Q: What does PBEsol+DMFT give for WV2TaC4 (R3m)?
A: The electronic heat capacity coefficient is 8.152 mJ/(mol K²).

Task: estimate the r²SCAN result for TiPdPt6 (P4/mmm, tetragonal).
Answer: E above hull 1 meV atom⁻¹, cohesive energy 5.88 eV/atom, electronic density of states at the Fermi level N(EF) 0.90 per eV per atom, bare electronic specific heat coefficient γ 16.96 mJ/(mol K²), ρ 18.23 g cm⁻³ and heat of formation with spin-orbit effects included -0.502 eV/atom

Q: What does r²SCAN give for TiSi (Cmcm)?
A: The 50 K vibrational entropy is 1.0 J/(mol K), the 100 K vibrational entropy is 6.8 J/(mol K), the 200 K vibrational entropy is 24.2 J/(mol K), the 298 K vibrational entropy is 39.6 J/(mol K), the 600 K vibrational entropy is 71.2 J/(mol K) and the 1000 K vibrational entropy is 96.0 J/(mol K).
Experimentally, TiSi (orthorhombic, Pnma) has a standard entropy of 49 J/(mol K) (298 K).

Q: What does r²SCAN give for Zr4Sb3 (I-43d, cubic)?
A: The E above hull is 41 meV atom⁻¹, the cohesive energy is 5.13 eV/atom, the electronic density of states at the Fermi level N(EF) is 0.72 per eV per atom, the bare electronic specific heat coefficient γ is 11.90 mJ/(mol K²), the ρ is 7.52 g cm⁻³ and the heat of formation with spin-orbit effects included is -0.788 eV/atom.

Q: What does r²SCAN, quasi-harmonic to first order, at constant pressure, with the electrons' part, if any give for Zr5Sn3N (P6_3/mcm, hexagonal)?
A: The constant-pressure heat capacity Cp at 300 K computed with the r2SCAN functional is 215.1 J/(mol K).

Q: What does r²SCAN give for Ca2Pd3AuAl4 (P-4m2)?
A: The E above hull is 80 meV atom⁻¹, the cohesive energy is 4.19 eV/atom, the electronic density of states at the Fermi level N(EF) is 0.47 per eV per atom, the bare electronic specific heat coefficient γ is 11.2 mJ/(mol K²), the ρ is 6.07 g cm⁻³ and the heat of formation with spin-orbit effects included is -0.766 eV/atom.

Task: estimate the r²SCAN result for Ba2PtHfO6 (Fm-3m, cubic).
Answer: 50 K vibrational entropy 17 J/(mol K), 100 K vibrational entropy 65 J/(mol K), 200 K vibrational entropy 159 J/(mol K), 298 K vibrational entropy 234 J/(mol K), 600 K vibrational entropy 389 J/(mol K) and 1000 K vibrational entropy 511 J/(mol K)

Q: What does r²SCAN give for Hf5Fe6Al (Immm)?
A: The E above hull is 143 meV atom⁻¹, the cohesive energy is 5.42 eV/atom, the electronic density of states at the Fermi level N(EF) is 0.23 per eV per atom, the bare electronic specific heat coefficient γ is 6.5 mJ/(mol K²), the ρ is 11.9 g cm⁻³ and the heat of formation with spin-orbit effects included is -0.149 eV/atom.

Q: What does PBEsol+DMFT give for Ru3Co3Ni2 (Immm, orthorhombic)?
A: The electronic heat capacity coefficient is 53.880 mJ/(mol K²).

Q: What does r²SCAN give for Ca2Zn4Ge3Si (P-4m2, tetragonal)?
A: The E above hull is 40 meV atom⁻¹, the cohesive energy is 2.99 eV/atom, the electronic density of states at the Fermi level N(EF) is 0.19 per eV per atom, the bare electronic specific heat coefficient γ is 4.4 mJ/(mol K²) and the ρ is 5.20 g cm⁻³.

Task: estimate the r²SCAN result for Na2LaIrO6 (P2_1/c, monoclinic).
Answer: E above hull 85 meV atom⁻¹, cohesive energy 4.79 eV/atom, electronic density of states at the Fermi level N(EF) 0.34 per eV per atom, bare electronic specific heat coefficient γ 8.1 mJ/(mol K²), ρ 5.84 g cm⁻³ and heat of formation with spin-orbit effects included -1.776 eV/atom

Q: What does r²SCAN+rVV10 give for Sr4Ge2Bi5 (P2/m, monoclinic)?
A: The E above hull is 69 meV atom⁻¹, the cohesive energy is 3.29 eV/atom, the electronic density of states at the Fermi level N(EF) is 0.41 per eV per atom, the bare electronic specific heat coefficient γ is 10.6 mJ/(mol K²), the ρ is 7.23 g cm⁻³ and the heat of formation with spin-orbit effects included is -0.696 eV/atom.

Task: estimate the r²SCAN result for SrIrIn (C2/m, monoclinic).
Answer: E above hull 13 meV atom⁻¹, cohesive energy 4.26 eV/atom, electronic density of states at the Fermi level N(EF) 0.68 per eV per atom, bare electronic specific heat coefficient γ 4.83 mJ/(mol K²), ρ 8.73 g cm⁻³ and heat of formation with spin-orbit effects included -0.478 eV/atom

Q: What does PBEsol+DMFT give for CaCoAuGe2 (I-4m2)?
A: The electronic heat capacity coefficient is 24.965 mJ/(mol K²).

Task: estimate the PBEsol+DMFT result for TiFe2In (P4/mmm).
Answer: electronic heat capacity coefficient 33.064 mJ/(mol K²)

Task: estimate the PBEsol+DMFT result for Ti4CoZn3 (P4/mmm, tetragonal).
Answer: electronic heat capacity coefficient 16.056 mJ/(mol K²)

Q: What does r²SCAN give for Ti2RhGa (P4/mmm)?
A: The E above hull is 67 meV atom⁻¹, the cohesive energy is 5.05 eV/atom, the electronic density of states at the Fermi level N(EF) is 0.81 per eV per atom, the bare electronic specific heat coefficient γ is 7.68 mJ/(mol K²) and the ρ is 7.37 g cm⁻³.

Q: What does PBEsol+DMFT give for Hf8FeCoZn2 (I4/mmm)?
A: The electronic heat capacity coefficient is 31.33 mJ/(mol K²).

Q: What does r²SCAN give for ErCo4B (P6/mmm, hexagonal)?
A: The E above hull is 46 meV atom⁻¹, the electronic density of states at the Fermi level N(EF) is 0.57 per eV per atom, the bare electronic specific heat coefficient γ is 8.10 mJ/(mol K²), the ρ is 9.47 g cm⁻³ and the total magnetization excluding 4f moments is 4.5 μB per formula unit.

Q: What does r²SCAN give for Ti2VPt (P42/mmc)?
A: The E above hull is 11 meV atom⁻¹, the cohesive energy is 5.56 eV/atom, the electronic density of states at the Fermi level N(EF) is 0.93 per eV per atom, the bare electronic specific heat coefficient γ is 8.76 mJ/(mol K²), the ρ is 9.40 g cm⁻³ and the heat of formation with spin-orbit effects included is -0.637 eV/atom.

Task: estimate the r²SCAN, quasi-harmonic to first order, at constant pressure, with the electrons' part, if any result for Mg4P6N12Te (I-43m, cubic).
Answer: constant-pressure heat capacity Cp at 300 K computed with the r2SCAN functional 340 J/(mol K)

Task: estimate the r²SCAN result for La2PN4 (Pnma, orthorhombic).
Answer: E above hull 26 meV atom⁻¹, cohesive energy 5.65 eV/atom, electronic density of states at the Fermi level N(EF) 0.42 per eV per atom, bare electronic specific heat coefficient γ 7.00 mJ/(mol K²) and ρ 6.15 g cm⁻³

Q: What does PBEsol+DMFT give for Ti4MoSi3 (Cmmm, orthorhombic) (at 2 GPa)?
A: The electronic heat capacity coefficient is 21.376 mJ/(mol K²).

Q: What does PET-OMAD-S (machine-learned potential) give for InAlPAs (P-4m2, tetragonal)?
A: The softest optical mode frequency at q = 0 (negative if unstable) is 54.16 cm^-1, the αV/3 (300 K) is 3.443 10⁻⁶/K, the heat-capacity-weighted average of the mode Grüneisen parameters at 300 K is 0.449, the Cp at 300 K is 89.76 J/(mol K) and the S(298.15 K) is 121.60 J/(mol K).